DFT results

ZnAlAsSe [R3m, no. 160], Mg_{Al}, Δμ at the growth limit of lowest defect ΔHf by r²SCAN with HSE06 band edges => defect formation energy at mid-gap 0.73 eV
bixbyite In2O3 [Ia-3, no. 206], Pb_{In}, position 24d, fractional coordinates 0.28, 0, 0.25, growth limit with the lowest E_form for this defect by r²SCAN with HSE06 band edges (remark: further charges may be stable) => defect formation energy at mid-gap -0.32 eV
GeSb2Te4 [R3m, no. 160], Ga_{Ge}, Δμ at the growth limit of lowest defect ΔHf by r²SCAN+rVV10 with HSE06 band edges => defect formation energy at mid-gap 0.32 eV
HgZnS2 [P-4m2], Li on Zn's site, in the growth that favours it most by r²SCAN with HSE06 band edges (remark: further charges may be stable) => defect formation energy at mid-gap 0.18 eV
MgO, Fe_{i}, Δμ at the growth limit of lowest defect ΔHf by r²SCAN with HSE06 band edges (remark: further charges may be stable) => defect formation energy at mid-gap 8.28 eV
anorthite (CaAl2Si2O8) [P-1, no. 2], P_{Si}, 2i site at (0.48, 0.75, 0.95), under the growth conditions most favorable for the defect by r²SCAN with HSE06 band edges => defect formation energy at mid-gap -0.18 eV
BaAgSeF [P4/nmm, no. 129], Vac_{Se}, Δμ at the growth limit of lowest defect ΔHf by r²SCAN with HSE06 band edges => defect formation energy at mid-gap 1.75 eV
Ca2Mg2GeSi [P4mm, no. 99], B_{Si}, Δμ at the growth limit of lowest defect ΔHf by r²SCAN with HSE06 band edges => defect formation energy at mid-gap 1.68 eV
MgCd2Se2S [Cmc2_1, no. 36], S_{Se}, Δμ at the growth limit of lowest defect ΔHf by r²SCAN+rVV10 with HSE06 band edges => defect formation energy at mid-gap 0.00 eV
BaCaMgSbP [Cmc21], interstitial H, in the growth that favours it most by r²SCAN+rVV10 with HSE06 band edges => defect formation energy at mid-gap 0.95 eV
CaMg3GeN4 [Cm, no. 8], Vac_{Ge}, atomic chemical potentials pinned by the products of host decomposition by r²SCAN with HSE06 band edges => defect formation energy at mid-gap 4.13 eV
cubic antiperovskite Ca3GeO, La_{Ca}, Δμ at the growth limit of lowest defect ΔHf by r²SCAN with HSE06 band edges (remark: further charges may be stable) => defect formation energy at mid-gap 0.49 eV